Q: What does r²SCAN+U give for huntite-type lanthanum iron borate?
A: The total spin moment is 0.00 μB per formula unit.

Task: estimate the vdW-DF-cx result for Sn2RuBr6 (No. 148).
Answer: magnetic moment 0.00 μB/formula unit

Task: estimate the r2SCAN result for K2LiGdH6 (Fm-3m).
Answer: magnetic moment 0.00 μB per formula unit

Q: What does OFR2 give for L12-ordered Ni3Co?
A: The magnetic moment is 3.69 μB/formula unit.

Q: What does r2SCAN give for Sc5SiSe4 (No. 87)?
A: The total magnetic moment per formula unit is 0.00 μ_B.

Q: What does r²SCAN+rVV10 give for double perovskite Pb2MgTeO6 (No. 225)?
A: The magnetic moment is 0.00 μB/formula unit.

Q: What does rVV10 give for PdNi (No. 166)?
A: The net magnetic moment is 1.05 μB/formula unit.

Task: estimate the r2SCAN result for Mg2WTe2Cl4 (No. 160).
Answer: magnetic moment 0.00 μB/formula unit

Q: What does r2SCAN give for LiMgH2(BH4) (No. 111)?
A: The magnetic moment is 0.00 μB per formula unit.

Q: What does r²SCAN+rVV10 give for Rb3Ag3As2 (R-3m)?
A: The total magnetic moment per formula unit is 0.00 μ_B.

Task: estimate the PBEsol result for CsAgPo (No. 129).
Answer: net moment per formula unit 0.00 μB

Task: estimate the HSE06 result for NbMoIr2Co4 (No. 38) (remark: another spin order may be lower).
Answer: net moment per formula unit 7.08 μB